DFT results

| crystal | space group | system | functional | remark | result | lab value |
|---|---|---|---|---|---|---|
| orthorhombic CaLaPdZn2 | Imm2, #44 | - | DFT-r2SCAN | - | electronic density of states near the Fermi level (within about 0.2 eV) 0.647 states/eV per atom | - |
| monoclinic InSbSe | Cm, #8 | - | HSE06 + spin-orbit coupling | - | undoped conductivity σ divided by scattering time τ at 900 K 0.00065 ×10¹⁸ per Ω m s | - |
| orthorhombic Ra2Au | Pnnm, #58 | - | DFT-r2SCAN | - | unscreened free-carrier plasma energy ħω_p 2.53 eV; minimum principal-axis bare plasma energy ħω_p,min 2.03 eV; lowest-energy plasmon 3.69 eV; width of the transparent region above the plasmon frequency 0.00 eV; plasmonic FOM (−Re ε/Im ε) at 633 nm 0.60; solar absorptance of an opaque sample 40 % | - |
| rhombohedral HgGeBr2 | R3m, #160 | - | r2SCAN+rVV10 | - | computed minimum direct band gap 2.25 eV; computed SOC-corrected band gap 1.77 eV | - |
| Hf2Rh3Ir3 | Pmmm | - | DFT-r2SCAN | - | average interband dielectric loss factor ε″ over the 800–2500 nm band 39 | - |
| TlVCl2F | P4/mmm | - | DFT-HSE06 | - | computed energy band gap 2.46 eV | - |
| tetragonal FePt6Ni | P4/mmm, #123 | - | mBEEF | - | magnetic moment per atom 0.23 Bohr magnetons per atom | - |
| triclinic C9H8Cl3NO2 | P-1, #2 | - | r2SCAN+rVV10 | - | elastic constant C44 4.2 GPa; elastic constant C55 11.5 GPa; elastic constant C66 7.6 GPa; elastic constant C14 -0.4 GPa; elastic constant C15 1.1 GPa; elastic constant C16 2.3 GPa | - |
| cubic Bi12GeO20 | I23, #197 | holes in the valence band | HSE06 + spin-orbit coupling | - | Seebeck coefficient (1e+18 cm⁻³ doping, 600 K) 710 μV/K; Seebeck coefficient (1e+19 cm⁻³ doping, 600 K) 512 μV/K; Seebeck coefficient (1e+20 cm⁻³ doping, 600 K) 316 μV/K; Seebeck coefficient (1e+21 cm⁻³ doping, 600 K) 141 μV/K | - |
| monoclinic Bi2MgS4 | C2/m, #12 | - | DFT-r2SCAN | - | elastic constant C11 67.8 GPa; elastic constant C12 24.4 GPa; elastic constant C13 17.8 GPa; elastic constant C22 98.3 GPa; elastic constant C23 16.1 GPa; elastic constant C33 37.2 GPa | - |
| PbS | P63/mmc | - | r2SCAN+rVV10 | - | average Pb Bader charge 1.04 e; average S Bader charge -1.04 e | - |
| CaTe3O8 | C2/c | - | r2SCAN+rVV10 | - | density 5.79 g/cc; decomposition energy ΔEd (compound minus competing phases) -39 meV/atom; E_coh per atom 4.32 eV/atom | density 5.699 g/cm³ (carlfriesite, calculated from cell, X-ray) |
| CaScSb | I4/mmm | - | r2SCAN+rVV10 | - | Sc spin moment magnitude (with SOC) 0.49 μB; total spin moment (SOC included) 0.73 μB per formula unit | - |
| Hf2Pd/ZnO(000-1) Schottky contact | - | - | r2SCAN with HSE06 band edges | this method failed its lab check | n-SBH -0.31 eV; p-SBH 2.81 eV | - |
| orthorhombic TmAgSe2 | P2_12_12_1, #19 | - | DFT-r2SCAN | - | Ag-site Vzz 6.66 ×10²¹ V/m²; EFG asymmetry parameter η at the Ag site 0.19 | - |
| P63/mmc Lu(0001) on I41/amd YVO4(100) | - | - | r2SCAN+rVV10 | - | shortest nearest-neighbor distance across the interface 2.14 angstrom; interfacial dipole -1.08 eV | - |
| alpha-quartz SiO2 | P3221 | Hf on Si's site next to Sn on Si's site | PBE0 | - | pairing energy for Hf_Si^× + Sn_Si^× -> (Hf_Si–Sn_Si)^× (energy cost of separating the pair) -0.23 eV | - |
| Mg6TiO8 | Fm-3m | - | rigid-ion Morse (force field) | - | longitudinal sound velocity vl (polycrystalline) 8.523 km s⁻¹; transverse wave speed cT in a polycrystalline solid 4.887 km s⁻¹; θD from the mean sound velocity 741.9 K | - |
| monoclinic Zr2TiN2 | C2/m, #12 | neutral nitrogen vacancy defect (v_N) (next to 2 Ti and 4 Zr), periodic cell with 30 atoms | DFT-r2SCAN | - | electronic density of states near the Fermi level (within about 0.4 eV) 0.459 states/eV per atom | - |
| orthorhombic La3PS2 | Immm, #71 | - | DFT-r2SCAN | - | θD from the mean sound velocity 325.0 K | - |
| Cd4MnS5 | R3m | - | DFT-r2SCAN | - | density 4.49 g/cc; decomposition energy ΔEd (compound minus competing phases) 13 meV/atom; E_coh per atom 3.09 eV/atom | - |
| tetragonal Hf4ZrCu | P4/mmm, #123 | - | DFT-r2SCAN | - | shortest Hf–Cu distance 2.83 angstrom; minimum Hf–Hf interatomic distance 3.09 angstrom; minimum Zr–Zr interatomic distance 3.15 angstrom | - |
| hexagonal LaNiIr | P-6m2, #187 | - | DFT-r2SCAN | - | cohesive energy including spin-orbit coupling 5.46 eV/atom | - |
| tetragonal La3PtIn11 | P4/mmm, #123 | - | DFT-r2SCAN | - | plasma frequency ωp 4.32 eV; RMS Fermi velocity 6.57 ×10⁵ m/s; product of electrical resistivity ρ and carrier mean free path λ 18.8 ×10⁻¹⁶ Ω m²; minimum unscreened plasma frequency 2.87 eV; maximum plasma frequency 4.89 eV; resistivity–mean free path product along the best axis 15.1 ×10⁻¹⁶ Ω m² | - |
| chrysoberyl-type beryllium chromite | - | at a temperature of 600 K | r2SCAN+U | - | phonon thermal conductivity (κph) 19 W/m-K; kL (no isotope scattering) 19 W/m-K; phonon thermal conductivity for a grain size of 100 nm 12 W/m-K; phonon thermal diffusivity 4.8 mm²/s; heat capacity at constant volume (Cv) 4.04 MJ/(m³ K); heat-capacity-weighted mean anharmonic linewidth relative to frequency (%) 1.1 | - |
| rhombohedral GaZr4S8 | R-3m, #166 | - | r2SCAN+rVV10 | - | mean Ga Bader volume 16.6 Å³; mean Zr Bader volume 12.6 Å³; mean S Bader volume 28.7 Å³ | - |
| monoclinic MnPd4Sn | C2/m, #12 | - | r2SCAN + spin-orbit coupling | - | magnetic anisotropy energy density 0.073 MJ/m³; magnetocrystalline anisotropy energy 0.043 meV per magnetic atom | - |
| hexagonal RhPdAs | P-62m, #189 | +1% uniaxial deformation along [0001] | PET-OMAD-S (machine-learned potential) | - | volume per atom 14.7 Å³/atom | - |
| KCl(100) (Fm-3m)/MgSe2(100) (Pa-3) | - | - | r2SCAN+rVV10 with HSE06 band edges | - | band offset VBM(KCl) − VBM(MgSe2) -2.40 eV; band offset CBM(KCl) − CBM(MgSe2) 1.53 eV | - |
| tetragonal Sr4CaO5 | I4/m, #87 | - | DFT-r2SCAN | - | energy separation between the two highest valence bands 0.00 eV | - |
| cuprorivaite (calcium copper silicate) | - | (102) face, outermost layer O, subsurface O and Cu, from the bulk band edges | DFT-HSE06 | - | surface EA 2.99 eV | - |
| orthorhombic Ca5In2P6 | Pbam, #55 | - | r2SCAN shifted to the HSE06 gap | - | refractive index na at 589 nm 3.32; real part of the refractive index for E ∥ b at 589 nm 3.98; nc(589 nm) 3.37 | - |